First-principles data

GaAl2PAs2 (I-4m2)
functional: PBEsol
directional harmonic mean hole mass ⟨1/mh*⟩⁻¹: 0.228 m_e
arithmetic mean of the Voigt and Reuss shear moduli: 42.75 GPa
VRH Young's modulus: 108.0 GPa
elastic tensor component C11: 142.3 GPa
elastic tensor component C12: 30.67 GPa

orthorhombic IrNi6W (Fmmm)
functional: r²SCAN
electric field gradient Vzz at W: 5.78 ×10²¹ V/m²

Ba2Li4Sn2SeS5Te2 (Cm)
functional: PBEsol
calculated minimum direct band gap: 1.618 eV

cubic sodium tetraselenophosphate (I-43m), hole carriers
functional: HSE06 + spin-orbit coupling
thermoelectric power (TEP) at 300 K with doping of 1e+18 per cubic centimetre: 532 μV K⁻¹
thermoelectric power (TEP) at 300 K with doping of 1e+19 per cubic centimetre: 336 μV K⁻¹
thermoelectric power (TEP) at 300 K with doping of 1e+20 per cubic centimetre: 156 μV K⁻¹
thermoelectric power (TEP) at 300 K with doping of 1e+21 per cubic centimetre: 50 μV K⁻¹

tetragonal Cs2CeAs2O8 (I41/amd)
functional: r²SCAN
ΔHf: -2.15 eV atom⁻¹

12H-SiAlON (Al5SiO2N5) (P63mc)
functional: HSE06
calculated bandgap energy: 3.45 eV

orthorhombic Ag3La2CsS5 (Cmcm)
functional: HSE06
calculated bandgap energy: 2.70 eV

amorphous Ge0.6Si0.4O2 on InGaP2
functional: dielectric-dependent PBE0
remark: a learned potential made the glass; this method failed its lab check
calculated insulator band gap: 7.802 eV

tetragonal Ba4GeS5 (I4), at 2 gigapascals
functional: HSE12
calculated minimum direct band gap: 3.267 eV

rhombohedral GaLuSe2 (R-3m)
functional: PBEsol
frequency of the lowest Γ-point optical mode (negative values denote imaginary frequencies): 66.00 cm-1

monoclinic UCs3F6 (C2/m)
functional: HSE06
largest sphere-integrated U moment magnitude: 2.49 Bohr magnetons

Zr2GaTe (Cmcm)
functional: r²SCAN+rVV10
ΔHf: -0.93 eV atom⁻¹

L12 LaPb3 (Pm-3m)
functional: r²SCAN
electric field gradient Vzz at La: 0.00 ×10²¹ V/m²
electric field gradient Vzz at Pb: 39.3 ×10²¹ V/m²
quadrupole asymmetry parameter for lead: 0.00

hexagonal AlNiNd3S7 (P63), at 300 kelvin
functional: r²SCAN
κ_lat: 1.8 W m⁻¹ K⁻¹
lattice thermal conductivity without isotope scattering: 1.8 W m⁻¹ K⁻¹
lattice thermal conductivity of a polycrystal with 100 nm grains: 1.3 W m⁻¹ K⁻¹
lattice heat diffusivity: 1.0 mm²/s
isochoric heat capacity Cv: 1.72 MJ/(m³ K)
anharmonic linewidth/frequency (heat-capacity-weighted, %): 2.1

Ca4RuZn (C2/c)
functional: r²SCAN
electric field gradient Vzz at Ru: -10.0 ×10²¹ V/m²
quadrupole asymmetry parameter for ruthenium: 0.13
absolute value of the nuclear quadrupole coupling constant of ruthenium: 111 MHz
maximum ruthenium nuclear quadrupole resonance (NQR) frequency: 33.2 MHz
electric field gradient Vzz at Zn: 1.08 ×10²¹ V/m²
quadrupole asymmetry parameter for zinc: 0.04

Cu6TaNbS8 (P-4m2)
functional: r²SCAN
average atomic basin volume of copper from Bader analysis: 14.2 Å^3
average atomic basin volume of tantalum from Bader analysis: 12.9 Å^3
average atomic basin volume of niobium from Bader analysis: 12.7 Å^3
average atomic basin volume of sulfur from Bader analysis: 27.5 Å^3

ScMgGa2 (Cmcm)
functional: r²SCAN
average atomic basin volume of scandium from Bader analysis: 12.8 Å^3
average atomic basin volume of magnesium from Bader analysis: 7.1 Å^3
average atomic basin volume of gallium from Bader analysis: 28.9 Å^3

monoclinic AlCa2F8 (C2/m)
functional: r²SCAN
spontaneous magnetization: 0.084 T

orthorhombic Ca3GeO (Pnma)
functional: HSE06
net magnetization: 0.00 μ_B/atom

LiIn3Mn4Sn4 (I4mm)
functional: HSE06
net magnetization: 1.42 μ_B/atom

cubic VMn2Ge (Fm-3m), (1 1 1) surface plane, Mn-terminated, with Ge beneath
functional: r²SCAN
work function φ: 3.27 eV

tetragonal CuLaSi3 (I4mm)
functional: r²SCAN
ΔHf: -0.42 eV atom⁻¹

rhombohedral GaRu4Mn2Ge (R-3m)
functional: r²SCAN
modulus of rigidity: 131 GPa
modulus of elasticity in tension: 331 GPa
lateral contraction ratio ν: 0.26
crystallographic density Dx: 10.3 g/cm3
inverse volume compressibility: 231 GPa
Ranganathan–Ostoja-Starzewski anisotropy index: 0.23

cubic PtTbSb (F-43m), C_Sb center
functional: r²SCAN with HSE06 band edges
remark: 4f levels left out
trap level Et − Ev (-/0): 0.01 eV
trap depth Ec − Et (-/0): 0.80 eV

orthorhombic Pb2PtCaO6 (Cmmm)
functional: MACE-MPA-0 (machine-learned potential)
remark: without LO-TO splitting
highest phonon wavenumber at q = 0 (without LO–TO splitting): 527 cm-1

tetragonal rubidium tetrafluoroaluminate (RbAlF4) (I4/mcm)
functional: r²SCAN
4p orbital population per Rb atom (occupied states): 6.0
mean energy of the filled rubidium 4p states measured from the valence band edge: -6.58 eV
3p orbital population per Al atom (occupied states): 0.5
mean energy of the filled aluminum 3p states measured from the valence band edge: -3.57 eV
2p orbital population per F atom (occupied states): 5.7
mean energy of the filled fluorine 2p states measured from the valence band edge: -1.70 eV

monoclinic MoCaSbO6 (C2/c)
functional: r²SCAN+U
Ca rms displacement from equilibrium along a, ⟨u_a²⟩^(1/2), at 298 K: 0.098 Å
Ca rms displacement from equilibrium along b, ⟨u_b²⟩^(1/2), at 298 K: 0.102 Å
root mean square atomic displacement (Ca, ∥ c, 298 K): 0.082 Å
Mo rms displacement from equilibrium along a, ⟨u_a²⟩^(1/2), at 298 K: 0.067 Å
Mo rms displacement from equilibrium along b, ⟨u_b²⟩^(1/2), at 298 K: 0.075 Å
root mean square atomic displacement (Mo, ∥ c, 298 K): 0.098 Å

CsTlUTe3 (P21/m)
functional: r²SCAN+rVV10
U–Te nearest-neighbor distance: 2.97 Å
Tl–Te nearest-neighbor distance: 3.11 Å
Cs–Te nearest-neighbor distance: 3.79 Å

monoclinic OsAg3Li2O6 (C2/m)
functional: r²SCAN
mean-field ordering temperature: 103 K
Weiss constant θ: -59 K
magnon band width: 85 meV
highest magnon speed: 58 km s⁻¹
magnon velocity (minimum): 6.8 km s⁻¹

hexagonal MoTi2C2N (P63/mmc)
functional: PBEsol
ω_log: 34.5 meV
intrinsic London penetration depth: 80 nm
superconducting coherence length in the clean limit: 15 nm
spread of SC gap Δ(k) over the FS: 43 %
twice the first moment of the Eliashberg function α²F(ω): 1501 meV²

orthorhombic MgYbBaAs2 (Cmc21)
functional: r²SCAN+rVV10
5p orbital population per Ba atom (occupied states): 6.0
occupied Ba 5p band centre relative to EF: -14.35 eV
5d orbital population per Yb atom (occupied states): 1.9
4f orbital population per Yb atom (occupied states): 13.8
occupied Yb 4f band centre relative to EF: -0.15 eV
4s orbital population per As atom (occupied states): 1.6

tetragonal dinickel boride (Ni2B) (I4/mcm)
functional: r²SCAN
imaginary part of the interband dielectric function at 3 eV: 12
imaginary part of the interband dielectric function at 5 eV: 7.7